With MACE-MPA-0 (machine-learned potential), we obtain for intermetallic ZnPdCuSn (I-4m2) a unit cell volume (8 atoms) of 126.2 Å³.